{"compound": "SrMnTeO6", "space_group": "P312", "method": "DFT (PBEsol)", "elastic constant C33 [GPa]": 121.1, "elastic constant C44 [GPa]": 43.16, "largest spin moment on one atom [μB]": 2.491, "Poisson's ratio (Hill average)": 0.294, "longitudinal speed of sound in a polycrystal [km/s]": 5.857, "transverse speed of sound in a polycrystal [km/s]": 3.161}
{"compound": "CaScCu2Ga2", "space_group": "P-3m1", "method": "HSE06 hybrid DFT", "elastic constant C33 [GPa]": 100.9, "elastic constant C44 [GPa]": 31.51, "Poisson's ratio (Hill average)": 0.214, "longitudinal speed of sound in a polycrystal [km/s]": 4.984, "transverse speed of sound in a polycrystal [km/s]": 3.005, "elastic Debye temperature [K]": 371.2}
{"compound": "hafnium platinum nickel silicide HfPtNiSi2", "space_group": "No. 119", "method": "GAM", "elastic constant C33 [GPa]": 361.3, "elastic constant C44 [GPa]": 119.7, "Poisson's ratio (Hill average)": 0.329}
{"compound": "Sc2Co3Al intermetallic", "space_group": "No. 194", "method": "DFT (PBEsol)", "elastic constant C33 [GPa]": 244.7, "elastic constant C44 [GPa]": 34.35, "Poisson's ratio (Hill average)": 0.330, "longitudinal speed of sound in a polycrystal [km/s]": 6.175, "transverse speed of sound in a polycrystal [km/s]": 3.114, "elastic Debye temperature [K]": 434.8}